DFT results

| crystal | space group | theory | result |
|---|---|---|---|
| Er3Cu4Sn4 | C2/m | r²SCAN | shear modulus 52.9 GPa; Young's modulus (Y) 133 GPa; Poisson's ratio 0.26; calculated density 9.25 g/cm³; inverse volume compressibility 92.8 GPa; elastic anisotropy (universal index) 0.17 |
| MgB2C2 | Pnnm | diffusion Monte Carlo on cohesion (with LDA's fixed nodes, against r²SCAN) | DMC correction to the cohesive energy -0.13 eV per atom |